Simulation summary

With r²SCAN, we obtain for wolframite InTaO4 [P2/c] a volume of the unit cell (12 atoms) of 145.1 Å³.
With GGA-PBEsol, we obtain for PbGeSTe [Cm] a volume of the conventional unit cell (Z = 4) of 414.8 Å³.
With PET-OMat-S (machine-learned potential), we obtain for the Y-Ni-Sn compound Y2Ni2Sn [P2/m] (remark: doubtful: it relaxed to a cell whose proportions differ from the given one's by over 8%) a conventional cell volume of 101.3 Å³ and a number of formula units Z of 1.
Calculations on Ta2W3Mn [R-3m] with MACE-MPA-0 (machine-learned potential) yield a conventional cell volume (hexagonal axes, Z = 3) of 294.4 Å³ and a volume per atom of 16.36 Å³.
Calculations on La2GeRuO8 [C2] with r²SCAN yield a conventional cell volume (Z = 2) of 321.4 Å³.
Calculations on MnCo5Ge3 (manganese cobalt germanide) [P6_3/mcm] with r²SCAN yield a volume of the unit cell of 213.3 Å³ and a number of formula units Z of 2.
With r2SCAN+D3(BJ), we obtain for Hf2SnSe4Te2 [P3m1] a volume of the conventional unit cell (Z = 1) of 244.8 Å³.
Calculations on CaCdB2O5 [P-1] with r²SCAN yield a unit cell volume (18 atoms) of 214.2 Å³.
With GGA-PBE, we obtain for CrTiHfN3 [P3m1] a unit-cell volume (6 atoms) of 60.26 Å³.
Calculations on AsGa4AlN6 [P3m1] with GGA-PBE yield a conventional cell volume of 147.0 Å³, a number of formula units Z of 1 and a volume per atom of 12.25 Å³.
Calculations on SrPbH4 (strontium lead hydride) [P-6m2] with PET-OMat-S (machine-learned potential) yield a unit cell volume (Z = 1) of 79.47 Å³.
Calculations on Ag2ZnSnTe4 (silver zinc tin telluride) [I-4] with HSEsol yield a unit cell volume (Z = 2) of 497.7 Å³ and a volume per atom of 31.11 Å³.
With r²SCAN, we obtain for the Y-Gd-Al compound YGdAl4 [F-43m] a unit cell volume of 487.4 Å³ and a number of formula units Z of 4.
Calculations on RaMg2As2 [P-3m1] with r²SCAN yield a volume of the unit cell (5 atoms) of 140.8 Å³.
Calculations on ordered In0.4Al0.6N [R-3m] with r²SCAN yield a unit cell volume (hexagonal axes) of 299.7 Å³ and a number of atoms in the cell of 30.
Calculations on the Hf-Ir-Ga compound Hf4Ir7Ga6 [Im-3m] with r²SCAN yield a cell volume (34 atoms) of 540.6 Å³.
With r2SCAN+U, we obtain for La4CoO8 [Cmmm] a unit cell volume of 358.5 Å³, a number of atoms in the cell of 26 and a volume per atom of 13.79 Å³.
Calculations on TaMoGe2Si2 [I4_1md] with GGA-PBE yield a unit-cell volume of 360.9 Å³, a number of atoms in the cell of 24 and a volume per atom of 15.04 Å³.
With MACE-MPA-0 (machine-learned potential), we obtain for ScBa2Cu3O7 (scandium barium copper oxide) [Pmmm] a cell volume (Z = 1) of 173.7 Å³ and a volume per atom of 13.36 Å³.
Calculations on YZrN2 (yttrium zirconium nitride) [P4/mmm] with r2SCAN+D3(BJ) yield a volume of the conventional unit cell of 52.21 Å³ and a number of formula units Z of 1.
With MACE-MPA-0 (machine-learned potential), we obtain for ZrNbO4 (zirconium niobium oxide) [P-4m2] a cell volume of 67.84 Å³, a number of atoms in the cell of 6 and a volume per atom of 11.31 Å³.
Calculations on Sr2PI [R-3m] with HSEsol yield a unit cell volume (hexagonal axes, Z = 3) of 403.6 Å³ and a volume per atom of 33.63 Å³.
With GGA-PBEsol, we obtain for MgNiTi4O8 [F-43m] a volume of the unit cell of 590.1 Å³ and a number of formula units Z of 4.
Calculations on Cd3S2Te [I-4m2] with Stillinger-Weber (force field) yield a unit-cell volume (12 atoms) of 331.2 Å³.
Calculations on Cu2HgCl3I [P1] with GFN1-xTB (tight binding) yield a unit cell volume of 192.1 Å³ and a number of atoms in the cell of 7.
Calculations on BaCaAu2 [P4/mmm] with HSE12s+SOC yield a unit-cell volume of 111.9 Å³, a number of atoms in the cell of 4 and a volume per atom of 27.97 Å³.
Calculations on RbCu2F4 [C2/c] with r2SCAN+U yield a volume of the unit cell (28 atoms) of 421.7 Å³.
With ωB97X, we obtain for Rb2O (rubidium oxide) [P4_2/mnm] a unit cell volume (Z = 2) of 181.7 Å³.
With LDA, we obtain for the Mg-Ta-Nb-Pt compound Mg3Ta2NbPt6 [Cmmm] a conventional cell volume of 368.4 Å³, a number of atoms in the cell of 24 and a volume per atom of 15.35 Å³.
With PET-MAD-S 1.6 (machine-learned potential), we obtain for Y4SnN2S [P-6m2] a cell volume (8 atoms) of 154.3 Å³.
With HSE, we obtain for the Ta-Nb-Pd compound TaNb6Pd [I4/mmm] a cell volume V of 279.3 Å³ and a number of formula units Z of 2.
Calculations on α-CF4 [C2/c] with HSE06+D3 yield a volume of the conventional unit cell (20 atoms) of 268.8 Å³.